Calculated properties

- HfSi2 (I4/mmm): rev-vdW-DF2 conventional cell volume 96.38 Å³, number of atoms in the cell 6
- rhombohedral Cd$_3$MgS$_2$Se$_2$ (R$\bar{3}$m): HSE06 hybrid DFT unit cell volume (hexagonal axes) 502.9 Å³, number of formula units Z 3
- cubic TiSrO$_3$: PBE+U unit cell volume 61.98 Å³, number of atoms in the cell 5
- 1T-PtSe$_2$: DFT-LDA unit-cell volume (Z = 1) 57.56 Å³, volume per atom 19.19 Å³
- orthorhombic Co$_4$Ir$_2$V$_3$Ta (Pmc2$_1$): SevenNet-0 (machine-learned potential) cell volume V 261.7 Å³, number of atoms in the cell 20
- monoclinic InHg$_2$SrSb (C2/m): r2SCAN meta-GGA volume of the unit cell (20 atoms) 568.1 Å³
- cubic AlNb (Fd$\bar{3}$m): SevenNet-0 (machine-learned potential) unit cell volume (Z = 8) 281.8 Å³, volume per atom 17.61 Å³
- orthorhombic HgSr$_2$AsP (Cmc2$_1$): r2SCAN+rVV10 volume of the conventional unit cell 549.8 Å³, number of atoms in the cell 20, volume per atom 27.49 Å³
- monoclinic Cu$_7$O$_8$ (C2/m): r2SCAN+U+rVV10 volume of the unit cell (Z = 2) 316.2 Å³
- tetragonal Mg$_2$SO (P4/mmm): SevenNet-0 (machine-learned potential) volume of the unit cell 56.92 Å³, number of formula units Z 1
- Mg6TaSb2N9 (C2/m): r2SCAN meta-GGA conventional cell volume (Z = 4) 763.9 Å³
- Zn2SiO4-III (Pnma): HSE06 hybrid DFT unit-cell volume 352.8 Å³, number of atoms in the cell 28, volume per atom 12.60 Å³
- SiGe (P3m1): GFN1-xTB (tight binding) volume of the conventional unit cell 184.6 Å³, number of atoms in the cell 8, volume per atom 23.08 Å³
- hexagonal diamond Si: DFT-LDA cell volume V 78.41 Å³, number of atoms in the cell 4, volume per atom 19.60 Å³
- BeHgGe2P4 (Aem2): HSE06 hybrid DFT volume of the unit cell 633.1 Å³, number of atoms in the cell 32
- Sc5Y2N7 (C2/m): DFT (PBEsol) volume of the unit cell (28 atoms) 338.7 Å³, volume per atom 12.09 Å³